Calculated properties

| Compound | Symmetry | Theory | Result |
|---|---|---|---|
| L12 VCo<sub>3</sub> | - | PBEsol | cell volume 41.63 Å³; number of formula units Z 1 |
| tetragonal Ca<sub>4</sub>BiTe<sub>2</sub>Br | No. 139 | PBEsol0 | unit cell volume 500.6 Å³; number of formula units Z 2 |